DFT results

Al5CaPt (P4/mmm) by r²SCAN => field gradient Vzz (Ca) 0.80 ×10²¹ V/m², field gradient's asymmetry (Ca) 0.00, quadrupole coupling size (Ca) 0.785 MHz, highest NQR line (Ca) 0.168 MHz
chromium sulfide bromide (Pmmn), at 300 kelvin by r²SCAN+rVV10 => lattice thermal conductivity (a) 20 W/(m K), lattice thermal conductivity (b) 9.9 W/(m K), lattice thermal conductivity (c) 0.96 W/(m K)
CaAg6Ge2 (P4/mmm), -2% biaxial strain in the (001) plane by HSE12s (remark: doubtful) => energy relative to the unstrained cell 4.517 meV/atom
RbTlCaCl4 (I4mm) by r²SCAN+rVV10 => energy of formation -2.18 eV/atom
C2H7N5O4 (P2_1/c) by r²SCAN+rVV10 => mean Bader charge (C) 1.36 e, mean Bader charge (H) 0.45 e, mean Bader charge (O) -0.57 e, mean Bader charge (N) -0.72 e
tetragonal ZnSiAs2(100)/tetragonal InGaP2(001) [zincblende (100)], fit 4 by r²SCAN+rVV10 => shortest distance across 2.33 Å, interface dipole -0.36 eV
a-Hf18.18Si18.18O45.45N18.18, interstitial O (O_i) by HSE06 (remark: this method missed its lab check in oxides; a learned potential made the glass) => standard deviation over sites of the vertical level above valence band (charge +1 to 0) 0.63 eV, standard deviation over sites of the vertical level above valence band (charge -1 to -2) 0.29 eV
CaTi2Rh2 (I4/mmm) by r²SCAN => energy of formation -0.61 eV/atom
cubic NaCl(100)/tetragonal ThOSe(001) by r²SCAN+rVV10 => work of separation 0.468 J/m², shortest distance across 2.82 Å, interface dipole -1.07 eV
CoLaO6Ru (P312) by r²SCAN+U => interband ε2 (3 eV) 4.8, interband ε2 (5 eV) 6.0
Bi2MgRh2 (Pmmn) by r²SCAN => volume 20.7 Å³/atom
Ag2Mg2O6Se (C2/m) by r²SCAN => field gradient Vzz (Se) -8.20 ×10²¹ V/m², field gradient's asymmetry (Se) 0.02
FrCuPaS3 (Cmcm) by r²SCAN+rVV10 => hole mass (along a) 18 m_e, hole mass (along c) 48 m_e
Al2Ni5U (I4/mmm) by PBEsol => density 9.580 g/cm³, mean distance to the nearest neighbour 2.528 Å, lattice constant a 3.836 Å, lattice constant c 13.79 Å, mean distance from the Ni site to its first shell of neighbours 2.671 Å
B4MoY (Pbam), C at the B position (C_B), 4h position, fractional coordinates 0.11, 0.55, 0.5, optimal growth conditions for forming this defect by r²SCAN with HSE06 band edges => formation energy with Fermi level in mid gap 0.57 eV
CaAl2Po4 (I422) by TASK => calculated band gap 2.14 eV
Cl6IrLiNa2 (R3) by r²SCAN => calculated band gap 2.64 eV
RhHgTl3 (C2/m) by r²SCAN+rVV10 => bulk modulus 54 GPa
Fm-3m TiC(100) on Ia-3 Sc2O3(100) by r²SCAN+rVV10 => shortest distance across 1.40 Å, interface dipole 1.10 eV
Se3Te6TlZn8 (P1) by r²SCAN+rVV10 => bulk modulus 50 GPa
CuMgGaTe3 (Cm) by r²SCAN+rVV10 => bulk modulus 49 GPa
CrGaMn (I4mm) by r²SCAN => electrons per atom (filled shells, Ga 4p) 2.6, band centre from the Fermi level (filled shells, Ga 4p) -3.70 eV
DyZn3 (Pnma) by r²SCAN => plasma frequency 3.74 eV, rms Fermi velocity 4.80 ×10⁵ m/s, resistivity times mean free path 17.8 ×10⁻¹⁶ Ω m², lowest plasma frequency 3.26 eV, highest plasma frequency 4.17 eV, resistivity times mean free path along best axis 14.1 ×10⁻¹⁶ Ω m²
BaCaPtSi3 (Fmmm) by r²SCAN => mean interband ε2 from 800 to 2500 nm 19